Calculated properties

PBEsol predicts that trigonal GaBP2 [P3m1] ((0001) in-plane biaxial strain of +3%, no out-of-plane cell relaxation) (remark: without LO-TO splitting) has a highest optical phonon frequency at Γ of 713 1/cm.

r2SCAN gives La 3d in C15 Rh2La [Fd-3m] (reference: fcc lanthanum, in space group 225) a core-level shift of 0.18 eV, an initial-state term of the binding energy shift ΔE_B of -1.06 eV and a relaxation contribution to the binding energy shift of 1.23 eV.

SevenNet-0 (machine-learned potential) predicts that cubic IrMn3 [Pm-3n] (remark: not the ground state) has a lowest optical phonon frequency at Γ (imaginary shown as negative) of 61.67 1/cm.

r2SCAN gives PtCu5Au2 [I4/mmm] a second-order elastic constant C11 of 228 GPa, a second-order elastic constant C12 of 148 GPa, a second-order elastic constant C13 of 152 GPa, a second-order elastic constant C33 of 195 GPa, a second-order elastic constant C44 of 69.5 GPa and a second-order elastic constant C66 of 74.7 GPa.